DFT results

Calculations on Rb<sub>2</sub>NiI<sub>5</sub> (I4mm) with r2SCAN+U+rVV10 yield a zz component of the Rb electric-field-gradient tensor in its principal axis system of 0.30 ×10²¹ V/m², a Rb-site field-gradient asymmetry parameter of 0.65, a magnitude of C<sub>Q</sub>(Rb) of 0.971 MHz, a highest Rb NQR frequency of 0.519 MHz, a zz component of the Ni electric-field-gradient tensor in its principal axis system of 7.51 ×10²¹ V/m² and a Ni-site field-gradient asymmetry parameter of 0.00.